Task: estimate the r2SCAN with HSE06 band edges result for a Cl_O center in DyMoO4Cl [C2/m] (site 8j at 0.2 0.31 0.15).
Answer: spectral width of the emission at T = 300 K (h⁺ capture, initial q = 0) 0.65 eV

Q: What does r2SCAN+rVV10 give for amorphous Sn0.76Mg0.19Ga0.05O1.785 (remark: a learned potential made the glass; this method failed its lab check; its conductivities tend to be low)?
A: The thermal conductivity at 300 K from Allen-Feldman theory is 0.836 W/mK and the D_th at 300 K is 0.336 mm²/s.

Experiment gives Al2Si2O7 (metakaolinite) a formation enthalpy of -3.125 eV/atom (298 K).
Task: estimate the r2SCAN+rVV10 result for Al2Si2O7 [C2/c].
Answer: formation energy -3.2 eV per atom

Q: What does r2SCAN+rVV10 give for HgTcF6 [C2/m]?
A: The net spin moment is 0.0 μB/atom.

Task: estimate the DFT-r2SCAN result for Ir2CuSi [Fm-3m].
Answer: reflectivity at 450 nm 51 %, reflectivity at 550 nm 50 %, reflectivity at 633 nm 51 % and reflectivity at 650 nm 52 %

Task: estimate the vdW-DF3-opt1 result for Pt6CuSb [P4/mmm] (P4/mmm order with 33% unlike pairs) (remark: doubtful: it includes the strain energy of another functional's geometry).
Answer: relative energy E_rel (reference: Fm-3m ordering) -10.69 meV atom⁻¹

Task: estimate the DFT-PBEsol result for CrCo4 [I4/m] (remark: doubtful).
Answer: mean density of states in a window of roughly ±0.2 eV centred on E_F 1.466 states/eV per atom, spin polarization near the Fermi level -20.97 % and largest atomic spin magnetic moment 1.011 μ_B

Task: estimate the DFT-r2SCAN result for SrAu2InGa [I-4m2].
Answer: formation energy -0.6 eV per atom

Task: estimate the DFT-PBEsol result for CsMg4P3 [P4/mmm] (remark: doubtful).
Answer: conduction-band effective mass 0.34 m_e

Experiment gives ThS2 (Pnma) a density of 7.3 g/cm³ (pycnometry) and a bulk modulus of 195 GPa.
Task: estimate the DFT-r2SCAN result for PbCl2-type ThS2 [Pnma].
Answer: modulus of rigidity 37.0 GPa, Young's modulus (Y) 98.4 GPa, Poisson coefficient 0.33, calculated density 7.24 g/cm³, bulk modulus (K) 95.5 GPa and universal elastic anisotropy index 0.44

Q: What does r2SCAN+rVV10 and r2SCAN give for Ag3TaTe2Se2 [Cmm2] (remark: signs depend on the cell's orientation)?
A: The piezoelectric matrix element d15 (strain-charge form) is -14.2 pC/N, the piezoelectric matrix element d24 (strain-charge form) is 12.2 pC/N, the piezoelectric matrix element d31 (strain-charge form) is -2.8 pC/N, the piezoelectric matrix element d32 (strain-charge form) is 3.4 pC/N and the piezoelectric matrix element d33 (strain-charge form) is 0.6 pC/N.

Q: What does DFT-r2SCAN give for ZrNbO4 [I41md]?
A: The net spin moment is 0.2 μB/atom.

Task: estimate the DFT-r2SCAN result for CaHg3 [P63/mmc].
Answer: Ca 3d partial density of states at the Fermi level per eV per Ca atom 0.53 and Hg 5d partial density of states at the Fermi level per eV per Hg atom 0.010

Experimentally, CaAl2O4 (P21/c) has a linear thermal expansion coefficient of 6.8 10⁻⁶/K (273 to 1473 K).
Task: estimate the DFT-r2SCAN result for calcium monoaluminate [P21/m].
Answer: mean α_L (100 K) 2.2 10⁻⁶/K, mean α_L (200 K) 5.8 10⁻⁶/K, mean α_L (300 K) 7.8 10⁻⁶/K, mean α_L (400 K) 8.9 10⁻⁶/K, mean α_L (500 K) 9.5 10⁻⁶/K and mean α_L (700 K) 10.1 10⁻⁶/K

Task: estimate the r2SCAN+U+rVV10 result for Co2Sb2O5 [Pbam].
Answer: calculated density 5.93 g/cm³ and signed distance to the hull of all other phases (positive above) 131 meV atom⁻¹

Task: estimate the r2SCAN with spin–orbit coupling result for HgCd5O6 [C2/m] (remark: The undoped crystal's own electrons and holes change the coefficient by 10 μV/K or more up to 10²¹ per cm³ at 300 K, up to 10²¹ at 600 K and up to 10²¹ at 900 K, and the second set's often at heavier doping and lower temperature too. Those values hang on the overlap, and on giving electrons and holes the same relaxation time. r2SCAN can close a real gap).
Answer: undoped Seebeck coefficient along the best-conducting direction at 300 K 35 uV/K, undoped Seebeck coefficient along the best-conducting direction at 600 K 26 uV/K, undoped Seebeck coefficient along the best-conducting direction at 900 K 16 uV/K, intrinsic S at T = 300 K along the principal axis with the second-largest σ -9 uV/K, intrinsic S at T = 600 K along the principal axis with the second-largest σ -20 uV/K and intrinsic S at T = 900 K along the principal axis with the second-largest σ 5 uV/K